DFT results

Within N12, B1 strontium oxide is found to have a unit-cell volume of 134.7 Å³, a number of formula units Z of 4 and a volume per atom of 16.84 Å³.
Within r²SCAN+rVV10, Ta4C2Se2TeS in Cm is found to have a volume of the conventional unit cell of 355.6 Å³ and a number of formula units Z of 2.
Within GGA-PBEsol, LuZn2 in Imma is found to have a unit-cell volume of 216.9 Å³ and a number of atoms in the cell of 12.
Within GGA-PBEsol, hexagonal cadmium selenide is found to have a unit cell volume (4 atoms) of 113.3 Å³.
Within r²SCAN+SOC, the Sr-Pd-Pt-Ag compound SrPd3PtAg in R3m is found to have a unit cell volume (hexagonal axes) of 331.7 Å³, a number of atoms in the cell of 18 and a volume per atom of 18.43 Å³.
Within GGA-PBEsol, fcc gold is found to have a volume of the unit cell of 69.14 Å³ and a number of atoms in the cell of 4.
Within HSE06 hybrid DFT, Sm6WO12 in R-3 is found to have a unit cell volume (hexagonal axes) of 824.8 Å³, a number of formula units Z of 3 and a volume per atom of 14.47 Å³.
Within DFT-LDA, orthorhombic tridymite (silica) in C222_1 is found to have a conventional cell volume of 316.8 Å³ and a number of formula units Z of 8.
SnGeSeTe in Cm was studied in MACE-MPA-0 (machine-learned potential), where its cell volume V equals 229.0 Å³ and its number of formula units Z equals 2.
HgAgO (mercury silver oxide) in F-43m was studied in GGA-PBE, where its volume of the conventional unit cell (Z = 4) equals 207.3 Å³ and its volume per atom equals 17.28 Å³.
KLa6Hf10Se6S20 in C2/m was studied in r2SCAN meta-GGA, where its volume of the conventional unit cell equals 2157 Å³ and its number of formula units Z equals 2.
SiGe in Pmma was studied in GGA-PBE, where its unit cell volume equals 176.8 Å³, its number of formula units Z equals 4 and its volume per atom equals 22.10 Å³.